Simulation summary

formula  space group  case  theory  relative coherence contribution to the lattice thermal conductivity at 300 K (BTE, r2SCAN, one element's mass changed) [%]  four-phonon scattering fraction for heat-carrying modes at 300 K from the Boltzmann transport equation with r2SCAN and an altered atomic mass for one element [%]  κ-weighted median phonon MFP at 300 K with mass substitution on one element (Boltzmann transport, r2SCAN meta-GGA) [nm]  lattice thermal conductivity along the a axis at 300 K from the Boltzmann transport equation in r2SCAN with the atomic mass of one element changed [W/mK]  b-axis lattice thermal conductivity at 300 K (BTE, r2SCAN) with the atomic mass of one element changed [W/mK]  κL along c at 300 K (r2SCAN BTE, mass of one atomic species changed) [W/mK]
chalcopyrite BeGeN2  -  temperature: 300, mass of: Be, mass: 72.6  Boltzmann equation in r²SCAN+rVV10, with Be's mass set to 72.6  0.00  3.0  158.4  64.52  64.52  72.59
TlIn3S3  Pnnm, #58  temperature: 300, mass of: Tl, mass: 114.8  Boltzmann equation in r²SCAN+rVV10, with Tl's mass set to 114.8  9.75  11.2  34.6  0.79  1.19  2.28
CdIn2GeN4  Pmn21  temperature: 300, mass of: Ge, mass: 115.0  Boltzmann equation in r²SCAN, with Ge's mass set to 115  0.39  4.3  239.4  32.64  30.00  34.16
Ca2Pt3O8  R-3m, #166  temperature: 300, mass of: Pt, mass: 72.6  Boltzmann equation in r²SCAN, with Pt's mass set to 72.6  1.11  3.1  89.4  34.21  34.21  18.84